optPBE-vdW predicts that Rb2InLuS4 [P2/m] has a hole effective mass (harmonic mean over directions) of 0.577 m_e.